DFT results

r2SCAN gives rhombohedral SbSe3Tl3 [R3m, no. 160] a cell volume (hexagonal axes, 21 atoms) of 665.3 Å³.
r2SCAN gives CaLu2Co2 [R-3m] a volume of the unit cell (hexagonal axes, Z = 3) of 382.0 Å³.